| compound | symmetry | method | relative contribution of polar optical phonons to electron scattering in the pure crystal at 900 K [%] | thermoelectric power factor (PF) anisotropy ratio, best/worst axis, with electron doping optimised for the best axis (AMSET, T = 900 K) | AMSET-calculated best-axis power factor (PF) at 900 K, maximized over electron concentration [μW/(cm K²)] | electrical conductivity at an electron concentration of 10¹⁹ cm⁻³ and 900 K (AMSET) [S/cm] | electron mobility at n = 10¹⁹ cm⁻³ and 900 K (AMSET) [cm²/(V s)] |
|---|---|---|---|---|---|---|---|
| InScSe3 | Cmc2_1 | AMSET without the carriers' screening of phonons (r2SCAN's bands fitted to HSE06's, with spin-orbit coupling) | 92 | 35.1 | 24.3 | 11 | 7 |